DFT results

| formula | space group | functional | result |
|---|---|---|---|
| Zr2S | P63/mmc | HSE | volume of the conventional unit cell 120.8 Å³; number of formula units Z 2; volume per atom 20.13 Å³ |
| Hf2N | P42/mnm | r²SCAN | volume of the conventional unit cell 92.16 Å³; number of formula units Z 2 |
| MnAc6Si2S14 | P3, no. 143 | r²SCAN+rVV10 | volume of the conventional unit cell (Z = 1) 576.4 Å³ |
| Pb7Si | P-43m | PET-OMat-S (machine-learned potential) | volume of the conventional unit cell (Z = 1) 320.3 Å³ |
| GaCoO3 | C2/m, no. 12 | r²SCAN | volume of the conventional unit cell (20 atoms) 194.4 Å³ |
| Fe4ZrHf3 | P4/mmm, no. 123 | r²SCAN | volume of the conventional unit cell 124.6 Å³; number of formula units Z 1; volume per atom 15.57 Å³ |
| BaLa2FeS5 | I4/mcm | r²SCAN | volume of the conventional unit cell (36 atoms) 867.2 Å³; volume per atom 24.09 Å³ |
| KBr2Cl | Cm, no. 8 | r²SCAN+rVV10 | volume of the conventional unit cell (8 atoms) 253.4 Å³ |
| PrNaO2 | I4_1/amd, no. 141 | r²SCAN | volume of the conventional unit cell 254.9 Å³; number of formula units Z 4; volume per atom 15.93 Å³ |
| ytterbium pyrogermanate pyrochlore | - | r²SCAN | volume of the conventional unit cell 949.5 Å³; number of atoms in the cell 88; volume per atom 10.79 Å³ |
| BeHg3Te4 | I-42m | MS-PBEl | volume of the conventional unit cell (Z = 2) 504.0 Å³; volume per atom 31.50 Å³ |
| BaSrPdAg | Amm2 | MS1 | volume of the conventional unit cell (Z = 2) 254.2 Å³; volume per atom 31.78 Å³ |